DFT results

Ni2AuSn (Fm-3m) by PET-OMAD-S (machine-learned potential) => G<sub>VRH</sub> 30.74 GPa, Young's modulus E in the Hill approximation 86.77 GPa, c<sub>11</sub> 171.8 GPa, c<sub>12</sub> 158.8 GPa, c<sub>44</sub> 74.12 GPa, Voigt-Reuss-Hill Poisson ratio ν<sub>VRH</sub> 0.411
Sr5Si3 (I4/mcm), (101) surface, ending in half a plane of Sr over Sr and Si by r2SCAN => change in distance of the outermost Sr atoms from the slab midplane on relaxation 0.22 Å
AuSi(011) (Cmcm, orthorhombic) by r2SCAN => work function Φ 4.76 eV
V3Mn4Al (Pmmm), no spin by r2SCAN => bulk modulus K 241 GPa
SnCr<sub>3</sub>Na<sub>3</sub>S<sub>8</sub> (R-3m, rhombohedral) by r2SCAN => unsigned quadrupole coupling constant (QCC) of Cr 1.92 MHz, highest nuclear quadrupole resonance frequency of chromium 0.981 MHz, V<sub>zz</sub>(Sn) 0.90 ×10²¹ V/m², EFG asymmetry parameter η at the Sn site 0.36
Ir<sub>3</sub>Th<sub>7</sub> (P6<sub>3</sub>mc, hexagonal) by r2SCAN (remark: metallic, and in good metals electrons carry most of the heat) => electronic contribution to the thermal conductivity at 300 K (Wiedemann–Franz law) 2.8 W/mK, ratio of bulk modulus to shear modulus 2.89, v<sub>l</sub> 2.97 km s⁻¹, shear sound velocity 1.45 km s⁻¹, mean sound velocity v<sub>m</sub> 1.62 km s⁻¹, Debye temp. 160 K, amorphous limit of the lattice thermal conductivity 0.36 W/mK
CuYbSi (P6<sub>3</sub>/mmc, hexagonal) by r2SCAN => 400–700 nm absorption cross section per volume of a sphere in water in the small-particle limit 40 μm²/μm³, 700–1350 nm absorption cross section per volume of a sphere in water in the small-particle limit 3.7 μm²/μm³
NbCs<sub>2</sub>Br<sub>4</sub>F<sub>2</sub> (C2/m, monoclinic) by HSE06 => maximum absolute local magnetic moment on Nb (atomic-sphere integration) 0.42 μB